monoclinic Li5TaO5 in C2/m, No. 12 by r2SCANh → magnetic moment 0.00 μB/formula unit
rhombohedral SnSb2Te in R3m, No. 160 by r2SCAN → total spin moment 0.00 μB per formula unit
L12 Fe3Ge by r2SCAN+rVV10 → net magnetisation 7.75 μB per formula unit
Li2AgSb in F-43m by HSE06 → magnetic moment 0.00 μB/formula unit